DFT results

We ran SevenNet-l3i5+D3(BJ) (machine-learned potential) on trigonal GaAsSiS (P3m1) and found that its cell volume per atom is 21.7 A^3/atom.
We ran r2SCAN on orthorhombic AlIr2YLa (Imm2) and found that its interband part of Im ε(ω) at a photon energy of 0.5 eV is 57, its interband part of Im ε(ω) at a photon energy of 0.75 eV is 44, its interband part of Im ε(ω) at a photon energy of 1 eV is 35, its interband part of Im ε(ω) at a photon energy of 1.25 eV is 27, its interband part of Im ε(ω) at a photon energy of 1.5 eV is 22 and its interband part of Im ε(ω) at a photon energy of 2 eV is 14.
When valence-band holes in monoclinic CdAg2SiTeS3 (Cm) is calculated with HSE06+SOC, the S at carrier concentration 1e+18 cm⁻³ and T = 600 K is 659 μV/K, the S at carrier concentration 1e+19 cm⁻³ and T = 600 K is 461 μV/K, the S at carrier concentration 1e+20 cm⁻³ and T = 600 K is 267 μV/K and the S at carrier concentration 1e+21 cm⁻³ and T = 600 K is 94 μV/K.
We ran r2SCAN on tetragonal Au4PdBa5 (P4/mmm) and found that its real part of the dielectric function at 633 nm is 0.57 and its optical dielectric constant (imaginary part, 633 nm) is 9.7.
We ran r2SCAN on Ti3Ir4In (P4/mmm) and found that its maximum ρλ over the transport axes is 24.8 ×10⁻¹⁶ Ω m².
We ran PBEsol on monoclinic PdRb2AsP (P21/m) and found that its lowest optical-branch frequency at the BZ center (negative for an imaginary mode) is 48.10 cm-1.
We ran r2SCAN on hexagonal MnLa4OSe6 (P63mc) and found that its bulk elastic modulus is 67 GPa.
We ran r2SCAN on Pb2ZrTiO6 (Pm) and found that its formation energy is -2.62 eV atom⁻¹.